Computed values

## tetragonal K4TlBr5 in I4/m
r2SCAN+rVV10 shifted to the HSE06 gap results
ordinary-ray index of refraction at a wavelength of 589 nm: 1.77
real part of the refractive index for E ∥ c at 589 nm: 1.81

## trigonal KNaCeCl6 in P-31c
r2SCAN+rVV10 shifted to the HSE06 gap results
ordinary-ray index of refraction at a wavelength of 589 nm: 1.78
real part of the refractive index for E ∥ c at 589 nm: 1.76

## C14H14MnN10 in P21/c
r2SCAN+rVV10 shifted to the HSE06 gap results
refractive index at 589 nm at 33° to the c axis: 1.60
n (E ∥ b, λ = 589 nm): 2.17
refractive index for 589 nm light polarised at an angle of 45° to the a-axis: 2.43

## orthorhombic MgMn2O4 in Imma
r2SCAN+U shifted to the HSE06 gap results
RI at 589 nm (along a): 2.71
n (E ∥ b, λ = 589 nm): 3.04
real part of the refractive index for E ∥ c at 589 nm: 2.57

## triclinic Bi4(P2Se6)3 in P-1
r2SCAN+rVV10 shifted to the HSE06 gap results
refractive index for 589 nm light polarised at an angle of 16° to the a-axis: 3.58
refractive index at 589 nm at 34° to the c axis: 3.68
n (λ = 589 nm, E at 29° to b): 3.73

## barbosalite (Fe3(PO4)2(OH)2)
r2SCAN+U shifted to the HSE06 gap results
n (E ∥ b, λ = 589 nm): 1.49
RI at 589 nm (along a): 1.56
RI (λ = 589 nm, ⊥ ab plane): 1.92
experimental value: refractive index = 1.81 (barbosalite, at 589 nm, mean index, natural mineral, minor Mn)

## triclinic MgIn6WO12 in P-1
r2SCAN+U shifted to the HSE06 gap results
refractive index at 589 nm at 42° to the c axis: 2.15
n (λ = 589 nm, E at 29° to b): 2.24
refractive index for 589 nm light polarised at an angle of 25° to the a-axis: 2.26

## monoclinic InRhI6 in C2
r2SCAN shifted to the HSE06 gap+SOC results
refractive index at 589 nm at 30° to the c axis: 3.00
refractive index for 589 nm light polarised at an angle of 11° to the a-axis: 3.20
n (E ∥ b, λ = 589 nm): 3.21

## rhombohedral BaAcPSe in R3m
r2SCAN+rVV10 shifted to the HSE06 gap results
ordinary-ray index of refraction at a wavelength of 589 nm: 3.00
real part of the refractive index for E ∥ c at 589 nm: 3.02

## monoclinic K2Ge3Cl8 in C2/m
r2SCAN+rVV10 shifted to the HSE06 gap results
refractive index for 589 nm light polarised at an angle of 5° to the a-axis: 1.98
n (E ∥ b, λ = 589 nm): 2.00
n(589 nm) nearly ⊥ ab: 2.03

## monoclinic UH2I2Cl2 in C2/m
r2SCAN+rVV10 shifted to the HSE06 gap results
refractive index at 589 nm at 14° to the c axis: 1.86
refractive index for 589 nm light polarised at an angle of 29° to the a-axis: 1.90
n (E ∥ b, λ = 589 nm): 2.01

## monoclinic NaGaH3BP2O10 in C2/c
r2SCAN shifted to the HSE06 gap results
refractive index at 589 nm at 49° to the c axis: 1.59
n (E ∥ b, λ = 589 nm): 1.61
refractive index for 589 nm light polarised at an angle of 22° to the a-axis: 1.64

## Ba2Sr4N3I3 in P-3m1
r2SCAN+rVV10 shifted to the HSE06 gap results
ordinary-ray index of refraction at a wavelength of 589 nm: 2.38
real part of the refractive index for E ∥ c at 589 nm: 2.44

## rhombohedral Sr2Hf7O16 in R-3
r2SCAN shifted to the HSE06 gap results
ordinary-ray index of refraction at a wavelength of 589 nm: 2.02
real part of the refractive index for E ∥ c at 589 nm: 2.05

## tetragonal BaAuTeF in P4/nmm
r2SCAN+rVV10 shifted to the HSE06 gap results
ordinary-ray index of refraction at a wavelength of 589 nm: 3.26
real part of the refractive index for E ∥ c at 589 nm: 2.83

## C8H8N4O2 in P-1
r2SCAN+rVV10 shifted to the HSE06 gap results
n (λ = 589 nm, E at 22° to b): 1.53
refractive index for 589 nm light polarised at an angle of 10° to the a-axis: 1.93
refractive index at 589 nm at 44° to the c axis: 2.21

## trigonal CaBrCl in P3m1
r2SCAN+rVV10 shifted to the HSE06 gap results
ordinary-ray index of refraction at a wavelength of 589 nm: 1.77
real part of the refractive index for E ∥ c at 589 nm: 1.73

## hexagonal LiNd3SiS7 in P6_3
r2SCAN shifted to the HSE06 gap results
ordinary-ray index of refraction at a wavelength of 589 nm: 2.64
real part of the refractive index for E ∥ c at 589 nm: 2.62

## monoclinic C6H8N2O4S in P2_1/m
r2SCAN+rVV10 shifted to the HSE06 gap results
n (E ∥ b, λ = 589 nm): 1.49
refractive index for 589 nm light polarised at an angle of 9° to the a-axis: 1.81
n(589 nm) nearly ⊥ ab: 1.86

## monoclinic La2InGaO6 in P2_1/c
r2SCAN shifted to the HSE06 gap results
RI (λ = 589 nm, ⊥ ab plane): 2.08
n (E ∥ b, λ = 589 nm): 2.10
RI at 589 nm (along a): 2.11

## monoclinic Na3NpZr2N6 in C2/m
r2SCAN shifted to the HSE06 gap results
RI (λ = 589 nm, ⊥ ab plane): 2.58
RI at 589 nm (along a): 3.28
n (E ∥ b, λ = 589 nm): 3.31

## triclinic BeInVF6 in P1
r2SCAN+U+rVV10 shifted to the HSE06 gap results
n (λ = 589 nm, E at 48° to b): 1.62
refractive index for 589 nm light polarised at an angle of 36° to the a-axis: 1.68
n (λ = 589 nm, E at 42° to b): 1.74

## trigonal NaBiMgCl6 in P-31c
r2SCAN+rVV10 shifted to the HSE06 gap results
ordinary-ray index of refraction at a wavelength of 589 nm: 1.96
real part of the refractive index for E ∥ c at 589 nm: 1.89

## monoclinic Gd2Sc2BI5 in C2/m
r2SCAN+rVV10 shifted to the HSE06 gap results
n (E ∥ b, λ = 589 nm): 1.77
refractive index at 589 nm for light polarized almost perpendicular to the bc plane: 2.72
refractive index at 589 nm at 6° to the c axis: 2.68

## monoclinic BiHg4S2Cl5 in P2_1
r2SCAN shifted to the HSE06 gap+SOC results
refractive index for 589 nm light polarised at an angle of 7° to the a-axis: 2.41
n (E ∥ b, λ = 589 nm): 2.42
n(589 nm) nearly ⊥ ab: 2.60

## Ba3Fe2PtO9 in P63mc
r2SCAN+U shifted to the HSE06 gap results
ordinary-ray index of refraction at a wavelength of 589 nm: 2.45
real part of the refractive index for E ∥ c at 589 nm: 2.48

## Li4PtGeO6 in C2
r2SCAN shifted to the HSE06 gap results
RI (λ = 589 nm, ⊥ ab plane): 1.98
n (E ∥ b, λ = 589 nm): 2.12
RI at 589 nm (along a): 2.12

## monoclinic LiBaTaS4 in P2_1/m
r2SCAN+rVV10 shifted to the HSE06 gap results
refractive index for 589 nm light polarised at an angle of 30° to the a-axis: 2.39
n (E ∥ b, λ = 589 nm): 2.44
refractive index at 589 nm at 46° to the c axis: 2.52

## Rb2SrZn2S4 in C2/m
r2SCAN+rVV10 shifted to the HSE06 gap results
real part of the refractive index for E ∥ c at 589 nm: 2.09
n (E ∥ b, λ = 589 nm): 2.14
index of refraction for 589 nm light polarized perpendicular to the bc-plane: 2.15

## Ca3Co2O7 in Cc
r2SCAN+U shifted to the HSE06 gap results
real part of the refractive index for E ∥ c at 589 nm: 2.69
refractive index at 589 nm nearly normal to the ac plane: 3.19
refractive index at 589 nm for light polarized almost perpendicular to the bc plane: 3.46

## triclinic Li6Ti2O7 in P-1
r2SCAN shifted to the HSE06 gap results
n (λ = 589 nm, E at 45° to b): 1.96
refractive index at 589 nm at 43° to the c axis: 1.98
refractive index for 589 nm light polarised at an angle of 22° to the a-axis: 2.02

## Ga2SnBr6 in R3
r2SCAN+rVV10 shifted to the HSE06 gap results
ordinary-ray index of refraction at a wavelength of 589 nm: 2.18
real part of the refractive index for E ∥ c at 589 nm: 2.24